Crystal	Space group	Case	Theory	Surface ionization energy [eV]
P1 Ru1 S1(100) slab	P2$_{1}$/c, No. 14	10.7 Å thick film	HSE	5.6